Computed values

At the DFT-r2SCAN level, a $\mathrm{As_{Si}}$ center in Sc$_3$PdAl$_3$Si$_2$ [#157] (on 1 of 6 sublattice sites) shows a substitution energy E$_{sub}$ of -0.38 eV.
According to DFT-PBEsol, a $\mathrm{Cd_{Al}}$ center in AlSb [#205] (on 1 of 16 sublattice sites) has a substitution energy E$_{sub}$ of 0.24 eV.
According to DFT-r2SCAN, a $\mathrm{Ge_{Si}}$ center (site 3 of 3) in Fe$_4$TiSi$_3$ [#123] (on 1 of 12 sublattice sites) has a substitution energy E$_{sub}$ of 1.34 eV.
According to r2SCAN+SOC, a $\mathrm{Cu_{Li}}$ center (site 1 of 2) in Li$_3$HTeO$_4$ [#11] (on 1 of 12 sublattice sites) (remark: doubtful: it includes the strain energy of another functional's geometry) has a substitution energy E$_{sub}$ of 3.39 eV.
According to optB86b-vdW, a $\mathrm{In_{Ga}}$ center in Mg$_6$ZnGa [#38] (on 1 of 8 sublattice sites) (remark: doubtful: it includes the strain energy of another functional's geometry) has a substitution energy E$_{sub}$ of 0.02 eV.
According to r2SCAN+rVV10, a $\mathrm{As_{Se}}$ center in Cu$_2$InSeS$_2$ [#9] (on 1 of 6 sublattice sites) (remark: doubtful: it includes the strain energy of another functional's geometry) has a substitution energy E$_{sub}$ of 1.10 eV.
According to DFT-PBEsol, Y substituting for Ca (18-fold site) in Ca3Mg7In4 [P-1] (1 in 6) has a substitution energy E$_{sub}$ of -0.10 eV.
At the DFT-r2SCAN level, a $\mathrm{Sc_{Ni}}$ center in Cu3Au-type Ni$_3$In (on 1 of 24 sublattice sites) shows a substitution energy E$_{sub}$ of -0.62 eV.
At the DFT-PBEsol level, Fe substituting for Ge (3-fold site) in ZrGe2N4 [R3m] (1 in 8) shows a substitution energy E$_{sub}$ of 1.45 eV.
According to r2SCAN+SOC, a $\mathrm{Cd_{In}}$ center in ScZr$_9$In$_2$ [#123] (on 1 of 8 sublattice sites) (remark: doubtful: it includes the strain energy of another functional's geometry) has a substitution energy E$_{sub}$ of 0.78 eV.
At the DFT-r2SCAN level, a $\mathrm{Al_{Pt}}$ center in SnPtS$_3$Se [#12] (on 1 of 8 sublattice sites) shows a substitution energy E$_{sub}$ of -0.73 eV.
At the DFT-PBEsol level, a $\mathrm{Sb_{Ni}}$ center in wolframite NiWO$_4$ (on 1 of 4 sublattice sites) (remark: not the ground state) shows a substitution energy E$_{sub}$ of 0.23 eV.
According to DFT-HSE06, a $\mathrm{Ge_{As}}$ center (3-fold site) in Ba$_2$SrIn$_2$As$_4$ [#2] (on 1 of 16 sublattice sites) has a substitution energy E$_{sub}$ of 1.42 eV.
At the SCAN+rVV10 level, a $\mathrm{Se_{O}}$ center (site 2 of 3) in BaSiO$_3$ [#19] (on 1 of 24 sublattice sites) (remark: doubtful: it includes the strain energy of another functional's geometry) shows a substitution energy E$_{sub}$ of 3.97 eV.
According to DFT-PBEsol, a $\mathrm{Pb_{Sc}}$ center in wolframite-type ScNbO$_4$ (on 1 of 4 sublattice sites) has a substitution energy E$_{sub}$ of 7.53 eV.
At the DFT-r2SCAN level, a $\mathrm{Be_{Si}}$ center in cubic V$_3$Si (on 1 of 8 sublattice sites) shows a substitution energy E$_{sub}$ of 2.23 eV.
At the SevenNet-l3i5 (machine-learned potential) level, a $\mathrm{Pt_{Ti}}$ center in CsCl-type TiCo (on 1 of 16 sublattice sites) shows a substitution energy E$_{sub}$ of -0.38 eV.
At the PET-MAD-S 1.6 (machine-learned potential) level, a $\mathrm{Hg_{Al}}$ center (6-fold site) in Ba$_3$Mg$_2$Al$_7$ [#166] (on 1 of 28 sublattice sites) shows a substitution energy E$_{sub}$ of -0.15 eV.
At the DFT-HSE06 level, a $\mathrm{S_{Br}}$ center (4-fold site) in Cs$_2$Li$_3$Br$_5$ [#12] (on 1 of 15 sublattice sites) shows a substitution energy E$_{sub}$ of 2.68 eV.
According to DFT-PBEsol, the Na_Ba defect in 2H-BaNiO₃ [P6₃/mmc] (1 in 6) has a substitution energy E$_{sub}$ of 4.62 eV.
According to MACE-MPA-0 (machine-learned potential), Ge substituting for Ga (site 2 of 2) in In3Ga2AsSb4 [C2] (1 in 6) has a substitution energy E$_{sub}$ of 0.85 eV.
At the r2SCAN+rVV10 level, a $\mathrm{Cl_{Se}}$ center (6-fold site) in K$_2$PbZrSe$_4$ [#10] (on 1 of 16 sublattice sites) (remark: doubtful: it includes the strain energy of another functional's geometry) shows a substitution energy E$_{sub}$ of -0.57 eV.
According to DFT-HSE06, a $\mathrm{Hf_{Nb}}$ center (7-fold site) in Nb$_3$B$_4$ [#12] (on 1 of 15 sublattice sites) has a substitution energy E$_{sub}$ of -0.01 eV.
At the DFT-r2SCAN level, a $\mathrm{B_{Ge}}$ center in Sr$_3$GeO$_5$ [#140] (on 1 of 4 sublattice sites) shows a substitution energy E$_{sub}$ of 0.10 eV.
At the SevenNet-0+D3(BJ) (machine-learned potential) level, a $\mathrm{Ru_{In}}$ center (site 2 of 6) in In$_6$Al$_2$P$_7$Sb [#160] (on 1 of 18 sublattice sites) shows a substitution energy E$_{sub}$ of -0.04 eV.
At the DFT-r2SCAN level, Bi substituting for Sb in Y4Sb3 [I-43d] (1 in 12) shows a substitution energy E$_{sub}$ of 0.61 eV.
According to DFT-PBEsol, a $\mathrm{Ge_{Sb}}$ center (site 2 of 3) in Ga$_5$Al$_2$P$_4$Sb$_3$ [#8] (on 1 of 9 sublattice sites) has a substitution energy E$_{sub}$ of 0.12 eV.
According to r2SCAN+SOC, a $\mathrm{W_{Nb}}$ center in VNb$_2$TaC$_4$ [#123] (on 1 of 8 sublattice sites) has a substitution energy E$_{sub}$ of 1.58 eV.
According to TM, a $\mathrm{In_{Cd}}$ center in Mg$_2$CdZnTe$_4$ [#38] (on 1 of 4 sublattice sites) (remark: doubtful: it includes the strain energy of another functional's geometry) has a substitution energy E$_{sub}$ of 1.02 eV.
At the TM level, a $\mathrm{Mn_{Cu}}$ center in YCuBC [#129] (on 1 of 8 sublattice sites) (remark: doubtful: it includes the strain energy of another functional's geometry) shows a substitution energy E$_{sub}$ of 0.09 eV.
According to DFT-PBEsol, a $\mathrm{Fe_{Ni}}$ center (site 1 of 3) in CoNi$_7$ [#187] (on 1 of 21 sublattice sites) has a substitution energy E$_{sub}$ of -0.39 eV.
According to mBEEF, a $\mathrm{Zn_{Ga}}$ center (site 3 of 4) in In$_3$Ga$_4$P$_5$As$_2$ [#160] (on 1 of 12 sublattice sites) (remark: doubtful: it includes the strain energy of another functional's geometry) has a substitution energy E$_{sub}$ of 0.76 eV.